{"formula": "LiAgBr2", "sg": "P4/mmm, #123", "case": "temperature: 300", "xc": "self-consistent phonons (a learned potential corrected by r²SCAN, on DFT's structure as the potential relaxed it when warm)", "SCPH phonon entropy Sph(300 K) from an ML potential with an r²SCAN correction [J/(mol K)]": 182.0, "dynamical stabilization temperature (SCPH, r2SCAN-corrected potential) [K]": 0.0}
{"formula": "CaI2", "sg": "Pnnm", "xc": "PET-OMAD-S (machine-learned potential)", "frequency of the lowest Γ-point optical mode (negative values denote imaginary frequencies) [1/cm]": 29.69, "mean linear thermal expansivity at room temperature [×10⁻⁶ K⁻¹]": 21.21, "Gruneisen gamma at room temperature": 1.098, "constant-pressure heat capacity (Cp) at room temperature [J/(mol K)]": 74.73, "entropy at 298.15 K [J/(mol K)]": 155.40, "experiment": "CaI2 (P-3m1): heat capacity 18.4 cal/(mol K) (298.15 K), standard entropy 142.3 J/(mol K) (298 K)"}
{"formula": "Mn2Co3B4", "sg": "Immm, #71", "xc": "a learned potential, quasi-harmonic to first order, at constant pressure, on a structure that the potential relaxed and DFT didn't", "constant-pressure heat capacity at room temperature from a machine-learning potential [J/(mol K)]": 170.1}
{"formula": "Ba3SrN2Br2", "sg": "Pm, #6", "xc": "GGA-PBEsol", "mean linear thermal expansivity at room temperature [×10⁻⁶ K⁻¹]": 16.45, "Gruneisen gamma at room temperature": 1.501, "constant-pressure heat capacity (Cp) at room temperature [J/(mol K)]": 195.44, "entropy at 298.15 K [J/(mol K)]": 333.92}
{"formula": "wurtzite BeO", "xc": "PBEsol, quasi-harmonic to first order, at constant pressure", "Cp at room temperature (PBEsol) [J/(mol K)]": 26.4, "experiment": "heat capacity 25.57 J/(mol K) (298 K)"}
{"formula": "CsRb2Ag3Sb2", "sg": "R3m, #160", "case": "element: Rb", "xc": "r²SCAN, harmonic, at constant volume", "Cv (r2SCAN, harmonic, T = 298 K) [J/(mol K)]": 196.8}
{"formula": "Ba2SrCl6", "sg": "I4/mmm, #139", "xc": "PBEsol, harmonic", "ω_upper/ω_lower for the first phonon band gap (PBEsol, 1 if none)": 1, "ZPE (PBEsol) [meV atom⁻¹]": 23.2, "vibrational entropy at 298 K (PBEsol) [J/(mol K)]": 360.9}
{"formula": "SmN", "sg": "Fm-3m, #225", "xc": "self-consistent phonons (a learned potential corrected by PBEsol, on DFT's structure as the potential relaxed it when warm)", "T_min for dynamical stability (SCPH, PBEsol-corrected MLIP) [K]": 0.0, "static frequency of the softest cell-doubling phonon at room temperature (SCPH, PBEsol-corrected potential) [1/cm]": 99, "static frequency of the lowest zone-centre optic mode at room temperature from SCPH using a potential corrected to PBEsol [1/cm]": 134, "lowest static phonon frequency in the supercell at room temperature from SCPH with a PBEsol-corrected machine-learning potential [1/cm]": 62, "S_vib(300 K) from SCPH with a PBEsol-corrected MLIP [J/(mol K)]": 51.4, "SCPH phonon free energy at room temperature using a machine-learned potential corrected to PBEsol [meV atom⁻¹]": 8.3}